DFT results

When Sr2MnTiO6 (P4/mmm, no. 123) is calculated with r2SCAN+U, the field gradient Vzz (Sr) is -0.76 ×10²¹ V/m², the field gradient's asymmetry (Sr) is 0.85, the quadrupole coupling size (Sr) is 5.61 MHz, the highest NQR line (Sr) is 0.877 MHz, the field gradient Vzz (Mn) is 3.53 ×10²¹ V/m² and the field gradient's asymmetry (Mn) is 0.00.
When Ca6Co3RhO12 (P-1, no. 2) is calculated with r2SCAN+U shifted to the HSE06 gap, the refractive index at 589 nm (at 53° from a) is 0.75, the refractive index at 589 nm (at 43° from c) is 2.08 and the refractive index at 589 nm (at 33° from b) is 2.14.
When O substituting for N (site 3 of 3) in Ga2NAs (Pm) (1 in 6) is calculated with r2SCAN, the density of states within about 0.4 eV of the Fermi level is 0.136 states/eV per atom.
We ran r2SCAN on Y2MgN (P63/mmc, no. 194) and found that its interband ε2 (0.5 eV) is 64, its interband ε2 (0.75 eV) is 61, its interband ε2 (1 eV) is 35, its interband ε2 (1.25 eV) is 17, its interband ε2 (1.5 eV) is 16 and its interband ε2 (2 eV) is 9.7.
We ran r2SCAN on the (001) surface of La4Zn2O (I4/mmm) and found that its work function is 2.12 eV.
When Ti12Hf3In (Imm2, no. 44) is calculated with r2SCAN, the mean distance from Hf to its 12 nearest neighbours is 2.984 Å.
When Fr3NpF7 (Cm, no. 8) is calculated with r2SCAN+U, the nearest neighbours (Np–F) is 2.21 Å and the nearest neighbours (Fr–F) is 2.97 Å.
We ran r2SCAN on the (02-21) surface of Mg2SiO4 (P-3m1) (remark: may be polar) and found that its surface energy is 1.63 J/m2.